When Rh2Ga3 (P-3m1) is calculated with r2SCAN meta-GGA, the energy above the convex hull is 73 meV/atom, the cohesive energy is 4.46 eV per atom, the D(E_F) is 0.57 per eV per atom, the γ_band is 6.75 mJ/(mol K²) and the ρ_calc is 8.93 g/cm3.
When AgInS2 (R-3m) is calculated with r2SCAN meta-GGA, the C_V,m at 50 K is 35.2 J/(mol K), the C_V,m at 100 K is 60.4 J/(mol K), the C_V,m at 200 K is 84.4 J/(mol K), the C_V,m at 298 K is 92.0 J/(mol K), the C_V,m at 600 K is 97.6 J/(mol K) and the C_V,m at 1000 K is 99.2 J/(mol K).
We ran r2SCAN meta-GGA on tetragonal Al8GdMn4 (#139) and found that its energy above the convex hull is 0.0 meV/atom, its cohesive energy is 3.87 eV per atom, its D(E_F) is 0.45 per eV per atom, its γ_band is 13.9 mJ/(mol K²) and its ρ_calc is 4.82 g/cm3.
We ran r2SCAN meta-GGA on tetragonal Ba5In3 (#130) and found that its energy above the convex hull is 20 meV/atom, its cohesive energy is 2.63 eV per atom, its D(E_F) is 0.85 per eV per atom, its γ_band is 16.00 mJ/(mol K²) and its ρ_calc is 4.65 g/cm3.
When tetragonal P2Rh5Sc2 (#123) is calculated with r2SCAN meta-GGA, the energy above the convex hull is 17 meV/atom, the cohesive energy is 5.71 eV per atom, the D(E_F) is 0.39 per eV per atom, the γ_band is 8.19 mJ/(mol K²) and the ρ_calc is 8.27 g/cm3.
We ran r2SCAN meta-GGA on orthorhombic Co2LaZn (#51) and found that its energy above the convex hull is 0.0 meV/atom, its cohesive energy is 3.89 eV per atom, its D(E_F) is 0.44 per eV per atom, its γ_band is 4.20 mJ/(mol K²) and its ρ_calc is 7.43 g/cm3.
When TaMo (Pm-3m) is calculated with r2SCAN, quasi-harmonic to first order, at constant pressure, with the electrons' part, if any, the r2SCAN-calculated heat capacity Cp at 300 K is 48.4 J/(mol K).
When orthorhombic Ba4ORh (#63) is calculated with r2SCAN meta-GGA, the energy above the convex hull is 106 meV/atom, the cohesive energy is 3.70 eV per atom, the D(E_F) is 0.50 per eV per atom, the γ_band is 7.02 mJ/(mol K²) and the ρ_calc is 4.80 g/cm3.